{"formula": "BaReF6", "sg": "R-3m", "xc": "r2SCAN+rVV10", "volume of the unit cell (hexagonal axes, Z = 3) [Å³]": 350.3, "volume per atom [Å³]": 14.60}
{"formula": "Ti3Mo3Al4", "sg": "Amm2", "xc": "MACE-MPA-0 (machine-learned potential)", "volume of the unit cell (Z = 2) [Å³]": 317.3, "volume per atom [Å³]": 15.87}
{"formula": "HfWCo2Si2", "sg": "Pmc2_1", "xc": "GGA-PBE", "volume of the unit cell (12 atoms) [Å³]": 161.1}
{"formula": "Mg2ZnGa3", "sg": "Cm", "xc": "r²SCAN", "volume of the unit cell (Z = 2) [Å³]": 218.2, "volume per atom [Å³]": 18.18}